Calculated properties

With PBE0, we obtain for MgSiO3 [P-1] a volume of the conventional unit cell of 662.4 Å³ and a number of formula units Z of 12.
With r2SCAN, we obtain for Al<sub>3</sub>As<sub>4</sub>In<sub>3</sub>Sb<sub>2</sub> [Cm] a volume of the conventional unit cell (24 atoms) of 664.6 Å³.
Calculations on InKS [P2<sub>1</sub>/m] with r2SCAN yield a volume of the conventional unit cell (Z = 2) of 182.9 Å³ and a volume per atom of 30.49 Å³.
With SevenNet-l3i5 (machine-learned potential), we obtain for Al<sub>2</sub>Bi<sub>3</sub>Ga [Imm2] a volume of the conventional unit cell of 405.0 Å³ and a number of formula units Z of 2.
Calculations on TlInS2-III [P63/mmc] with r²SCAN+rVV10 yield a volume of the conventional unit cell (8 atoms) of 189.6 Å³.
Calculations on O<sub>6</sub>PaSr<sub>2</sub>Tl<sub>3</sub> [C2/m] with r2SCAN yield a volume of the conventional unit cell of 447.8 Å³ and a number of atoms in the cell of 24.
With rev-vdW-DF2, we obtain for ScHf3Zr [Cm] a volume of the conventional unit cell (Z = 2) of 224.6 Å³.
Calculations on W2Re5SiB2 [P4/mbm] with r2SCAN yield a volume of the conventional unit cell of 254.8 Å³ and a number of atoms in the cell of 20.